Computed values

Q: What does DFT (r2SCAN) give for tetragonal YScCu$_2$O$_2$Te$_2$ in P4mm, tetragonal?
A: The D$_{calc}$ is 6.415 g cm⁻³, the mean nearest-neighbour (NN) spacing is 2.402 Å, the length of lattice vector a is 3.888 Å, the c lattice constant is 9.385 Å and the average distance from the Te site to its 4 nearest neighbors is 2.648 Å.

Q: What does DFT (r2SCAN) give for cubic Co$_7$Al in Fm-3m, cubic (-1.5% axial strain in the [001] direction)?
A: The D$_{calc}$ is 8.215 g cm⁻³, the mean nearest-neighbour (NN) spacing is 2.495 Å, the shortest Al–neighbor distance in the first coordination shell is 2.495 Å, the d$_{max}$ from Al to its first coordination shell is 2.523 Å and the mean strain normal to the load axis is 0.705 %.

Task: estimate the r2SCAN+rVV10 result for CsCuS in Cmcm.
Answer: D$_{calc}$ 3.88 g cm⁻³, ΔE vs. competing phases -30 meV per atom and cohesion energy 3.55 eV/atom

Task: estimate the DFT (r2SCAN) result for orthorhombic Mg$_3$B$_2$N$_4$ in Pmm2, orthorhombic.
Answer: D$_{calc}$ 2.95 g cm⁻³, ΔE vs. competing phases 184 meV per atom and cohesion energy 5.02 eV/atom

Q: What does hybrid DFT (HSE06) give for trigonal Ca$_2$GdO$_3$ in P-3m1, trigonal?
A: The D$_{calc}$ is 5.65 g cm⁻³ and the ΔE vs. competing phases is 109 meV per atom.

Q: What does r2SCAN+rVV10 give for amorphous Al2SiO5 (remark: a learned potential made the glass)?
A: The volumetric mass density is 2.79 g cm⁻³.

Task: estimate the DFT (PBEsol) result for LiTiCoSn in F-43m.
Answer: D$_{calc}$ 7.047 g cm⁻³, mean nearest-neighbour (NN) spacing 2.610 Å, length of lattice vector a 6.029 Å and average distance from the Co site to its 8 nearest neighbors 2.610 Å

Task: estimate the DFT (r2SCAN) result for MoPdCoNiGe₂ in P4mm, no. 99 (SL with (m, n) = (2, 2)).
Answer: D$_{calc}$ 9.520 g cm⁻³, mean nearest-neighbour (NN) spacing 2.410 Å, length of lattice vector a 3.640 Å, c lattice constant 24.50 Å, average distance between Ni and its 12 nearest neighbours 2.591 Å and average distance between Co and its 12 nearest neighbours 2.562 Å

Q: What does DFT (r2SCAN) give for tetragonal Ru$_3$ZnSi$_2$ in P4/mmm, tetragonal?
A: The D$_{calc}$ is 9.26 g cm⁻³, the ΔE vs. competing phases is 2 meV per atom, the cohesion energy is 5.45 eV/atom and the total DOS at the Fermi energy is 0.66 per eV per atom.

Task: estimate the DFT (r2SCAN) result for monoclinic Ba$_3$LaCuAs$_4$ in Cm, monoclinic.
Answer: D$_{calc}$ 5.53 g cm⁻³, ΔE vs. competing phases 232 meV per atom and cohesion energy 3.88 eV/atom

Q: What does DFT (r2SCAN) give for La2Ir3PtP4 in P-4m2?
A: The D$_{calc}$ is 11.3 g cm⁻³.

Q: What does r2SCAN+U give for Gd3YV4O16 in C222?
A: The D$_{calc}$ is 5.17 g cm⁻³ and the ΔE vs. competing phases is 1 meV per atom.

Q: What does DFT (r2SCAN) give for cubic TiRhPdIn in F-43m, cubic (remark: elastically unstable)?
A: The D$_{calc}$ is 9.66 g cm⁻³.

Task: estimate the DFT (r2SCAN) result for rhombohedral Mg$_2$V$_5$B$_{12}$ in R-3m, rhombohedral.
Answer: D$_{calc}$ 4.35 g cm⁻³, cohesion energy 5.94 eV/atom and total DOS at the Fermi energy 0.363 per eV per atom

Q: What does DFT (r2SCAN) give for orthorhombic Sr$_2$ZnCuO$_4$ in Amm2, orthorhombic?
A: The D$_{calc}$ is 5.617 g cm⁻³, the mean nearest-neighbour (NN) spacing is 2.113 Å, the length of lattice vector a is 5.705 Å, the cell parameter along the b axis is 3.332 Å, the c lattice constant is 11.45 Å and the average distance between Zn and its 4 nearest neighbours is 1.960 Å.

Q: What does r2SCAN+rVV10 give for a-La$_{0.6}$Ti$_{0.35}$Si$_{0.05}$O$_{1.7}$ (remark: a learned potential made the glass)?
A: The material density is 5.476 g cm⁻³, the Young's modulus E is 87.2 GPa, the mean cation coordination number is 6.41, the average bond length is 2.299 Å and the ΔE$_{form}$ is -3.61 eV/atom.

Task: estimate the DFT (r2SCAN) result for monoclinic Ca$_3$HfO$_5$ in C2/m, monoclinic.
Answer: D$_{calc}$ 4.84 g cm⁻³, ΔE vs. competing phases 107 meV per atom and cohesion energy 6.33 eV/atom

Q: What does DFT (r2SCAN) give for L12 MnZn3 in Pm-3m (remark: not the ground state)?
A: The D$_{calc}$ is 7.540 g cm⁻³, the mean nearest-neighbour (NN) spacing is 2.694 Å, the length of lattice vector a is 3.810 Å and the average distance from the Zn site to its 12 nearest neighbors is 2.694 Å.
Experiment gives MnZn3 (Pm-3m) a = 3.85 Å (L1_2, alpha, stable below 320 C).

Q: What does hybrid DFT (HSE06) give for Cd3Se2Te in Imm2?
A: The D$_{calc}$ is 5.562 g cm⁻³, the mean nearest-neighbour (NN) spacing is 2.688 Å, the length of lattice vector a is 4.446 Å, the cell parameter along the b axis is 13.34 Å, the c lattice constant is 6.272 Å and the average distance from the Cd site to its 4 nearest neighbors is 2.722 Å.

Q: What does r2SCAN+rVV10 give for orthorhombic La$_2$CoSb$_3$ in Pnma, orthorhombic?
A: The D$_{calc}$ is 6.76 g cm⁻³, the ΔE vs. competing phases is 160 meV per atom, the cohesion energy is 4.53 eV/atom and the total DOS at the Fermi energy is 0.23 per eV per atom.

Q: What does r2SCAN+rVV10 give for rhombohedral V$_3$MoO$_6$ in R3, rhombohedral?
A: The D$_{calc}$ is 5.62 g cm⁻³, the ΔE vs. competing phases is 37 meV per atom and the cohesion energy is 6.27 eV/atom.

Q: What does r2SCAN+rVV10 give for a-Zr$_{0.6}$Al$_{0.28}$Hf$_{0.12}$O$_{1.86}$ (remark: a learned potential made the glass)?
A: The material density is 5.561 g cm⁻³, the Young's modulus E is 143.656 GPa, the mean cation coordination number is 6.075, the average bond length is 2.061 Å and the ΔE$_{form}$ is -3.558 eV/atom.

Q: What does DFT (r2SCAN) give for WRu3NiSi5 in P4mm?
A: The D$_{calc}$ is 9.179 g cm⁻³, the mean nearest-neighbour (NN) spacing is 2.507 Å, the length of lattice vector a is 2.936 Å, the c lattice constant is 14.40 Å and the average distance from the Ni site to its 14 nearest neighbors is 2.620 Å.

Q: What does DFT (r2SCAN) give for La4As in Pm-3m?
A: The D$_{calc}$ is 5.217 g cm⁻³, the mean nearest-neighbour (NN) spacing is 3.170 Å, the length of lattice vector a is 5.855 Å and the average first-shell bond length around the La site is 3.736 Å.

Q: What does DFT (r2SCAN) give for orthorhombic CrCoSi in Pnma, orthorhombic?
A: The D$_{calc}$ is 6.43 g cm⁻³, the ΔE vs. competing phases is -62 meV per atom and the cohesion energy is 4.68 eV/atom.

Q: What does DFT (r2SCAN) give for B2 PdZn in Pm-3m, cubic?
A: The D$_{calc}$ is 10.25 g cm⁻³, the cohesion energy is 3.37 eV/atom and the total DOS at the Fermi energy is 0.387 per eV per atom.

Task: estimate the DFT (r2SCAN) result for monoclinic La$_3$Ge$_2$Cl in C2/m, monoclinic.
Answer: D$_{calc}$ 5.53 g cm⁻³, ΔE vs. competing phases 12 meV per atom, cohesion energy 4.87 eV/atom and total DOS at the Fermi energy 0.17 per eV per atom

Q: What does DFT (r2SCAN) give for trigonal K$_7$CN$_2$ in P-3m1, trigonal?
A: The D$_{calc}$ is 1.07 g cm⁻³, the ΔE vs. competing phases is 41 meV per atom and the cohesion energy is 2.57 eV/atom.

Q: What does r2SCAN+rVV10 give for amorphous Ge44S23Te22Se11 (remark: a learned potential made the glass)?
A: The material density is 4.538 g cm⁻³, the Young's modulus E is 25.556 GPa, the mean coordination number (MCN) is 2.840, the average bond length is 2.493 Å and the ΔE$_{form}$ is -0.092 eV/atom.

Q: What does DFT (r2SCAN) give for orthorhombic CsBeScSe$_3$ in Cmcm, orthorhombic?
A: The D$_{calc}$ is 4.36 g cm⁻³, the ΔE vs. competing phases is -36 meV per atom and the cohesion energy is 4.26 eV/atom.

Q: What does DFT (r2SCAN) give for tetragonal Sc$_4$MgSi$_2$ in P4/nmm, tetragonal?
A: The D$_{calc}$ is 2.97 g cm⁻³, the ΔE vs. competing phases is 179 meV per atom, the cohesion energy is 4.33 eV/atom and the total DOS at the Fermi energy is 0.57 per eV per atom.

Task: estimate the r2SCAN+rVV10 result for a-As$_{0.27}$Sb$_{0.41}$Te$_{0.32}$ (remark: a learned potential made the glass).
Answer: material density 5.820 g cm⁻³, Young's modulus E 26.3 GPa, mean coordination number (MCN) 2.81, average bond length 2.781 Å and ΔE$_{form}$ 0.0733 eV/atom